| compound | symmetry | case | functional | remark | surface electron affinity χ [eV] |
|---|---|---|---|---|---|
| (010)-oriented V4OF11 surface | P1, No. 1 | outermost layer 2 F, subsurface V2OF, from the bulk band edges | r2SCAN+U | - | 6.25 |
| (100)-oriented half-Heusler TiNiSn surface | - | outermost layer Ni, subsurface TiSn, from the bulk band edges | HSE | - | 3.70 |
| (001)-oriented BaSc2Si3O10 surface | P2_1/m, No. 11 | outermost layer 2 O (out of BaO2), subsurface Ba (out of BaO2) and Si2O2, from the bulk band edges | r²SCAN | - | 1.42 |
| (100)-oriented GeTe2 surface | I-42d, No. 122 | outermost layer half a layer of Te, subsurface Ge, from the bulk band edges | HSE | - | 4.12 |
| (110)-oriented Nd3Si2S8Br surface | C2/c, No. 15 | outermost layer half a layer of Br, subsurface Nd, from the bulk band edges | HSE | 4f levels left out | 3.26 |
| BaLa2In2O7 | P42/mnm | (100) surface, ending in half a plane of O over 2 O, from the bulk band edges | r²SCAN | - | 2.77 |
| Ag3CuIn4Te8 (silver copper indium telluride) | P-4, No. 81 | (001) slab, outermost layer half a layer of Te, subsurface AgIn, 2 Te and CuIn, from the bulk band edges | r2SCAN+rVV10 | - | 4.09 |
| La2MgO4 (lanthanum magnesium oxide) | Cmce, No. 64 | (111) slab, outermost layer O, subsurface O and La, from the bulk band edges | r²SCAN | - | 1.04 |
| CuWO4 | P21/c | (001) surface, 7.9 Å film | r²SCAN | not the ground state | 6.03 |
| HBiSe2O6 | Cmc2_1, No. 36 | freestanding sheet, 1L | r2SCAN+D3(BJ) | doubtful | 2.42 |
| Mg5CdS6 (magnesium cadmium sulfide) | C2/m, No. 12 | (010) slab, film thickness 11.1 Å | LDA | - | 3.82 |
| (010)-oriented Bi3SbTe6 surface | P2_1/m, No. 11 | film thickness 4.3 Å | GGA-PBEsol | - | 3.84 |
| Sc2IrO6 | P42/mnm | (110) surface, ending in O over 2 O, from the bulk band edges | r²SCAN | - | 6.42 |
| K2Cu(CO3)2 | Fdd2 | (010) surface, ending in O over O, half a plane of C and KO, from the bulk band edges | r²SCAN | - | 4.45 |
| (0001)-oriented Sr5V3O12F surface | P6_3/m, No. 176 | outermost layer half a layer of Sr, subsurface 3 O, from the bulk band edges | r²SCAN | - | 1.74 |
| BSe | R3m, No. 160 | freestanding sheet, layer count 4 | rVV10 | doubtful | 3.42 |
| BaCu2SnSe4 (barium copper tin selenide) | Ama2, No. 40 | (010) slab, outermost layer Se, subsurface Sn, from the bulk band edges | r2SCAN+rVV10 | - | 4.52 |
| Rb2Se5 | C2/m | (010) surface, 17.0 Å film | MGGAC | - | 3.16 |
| (001)-oriented C4H3KN2O4 surface | C2/c, No. 15 | outermost layer O, subsurface K, from the bulk band edges | r2SCAN+rVV10 | - | 2.60 |
| (100)-oriented GeO2 surface | Pna2_1, No. 33 | film thickness 5.2 Å | HSE | - | 3.88 |
| SrO2 (strontium oxide) | Cmcm, No. 63 | (100) slab, film thickness 10.3 Å | r2SCAN+D3(BJ) | - | 1.25 |
| (100)-oriented SrMgB2O5 surface | P2_1/c, No. 14 | outermost layer O, subsurface O and SrB, from the bulk band edges | HSE | - | 0.59 |
| pyroxmangite (MnSiO3) | - | (01-1) slab, outermost layer O (out of MnSiO4), subsurface Mn, O, MnSiO3 (out of MnSiO4), O, MnSi, MnO2, 2 O, MnSi2O2, O, MnO3 and MnSi2, from the bulk band edges | HSE | - | 2.64 |
| Cu2MgSnTe4 (copper magnesium tin telluride) | I-42m, No. 121 | (001) slab, outermost layer half a layer of Cu, subsurface 2 Te, from the bulk band edges | HSE | - | 4.18 |
| MnCrSnO6 | P42nm | (100) surface, ending in 2 O over O, from the bulk band edges | r2SCAN+U | - | 6.90 |
| Cd4TeSeS2 | I-42m | (001) surface, ending in half a plane of Cd over TeSe, from the bulk band edges | HSE | - | 4.17 |
| CaSn(AsO4)2 | C2/m | (11-2) surface, ending in O over O, from the bulk band edges | HSE | - | 4.41 |
| AgMnO4 (silver manganese oxide) | P2_1/c, No. 14 | (010) slab, film thickness 12.5 Å | r²SCAN | - | 5.67 |
| (01-15)-oriented eitelite Na2Mg(CO3)2 surface | - | outermost layer O, subsurface O and O, from the bulk band edges | r²SCAN | - | 1.12 |
| TeSeO | P21/m | (10-1) surface, ending in Te over O, from the bulk band edges | r2SCAN+rVV10 | - | 3.94 |
| (100)-oriented SrCu(OH)4·H2O surface | P2/c, No. 13 | outermost layer half a layer of O, subsurface H and H, from the bulk band edges | r²SCAN | - | 2.99 |
| (010)-oriented SnGeS3 surface | P2_1/c, No. 14 | outermost layer S, subsurface Sn, from the bulk band edges | r2SCAN+rVV10 | - | 4.03 |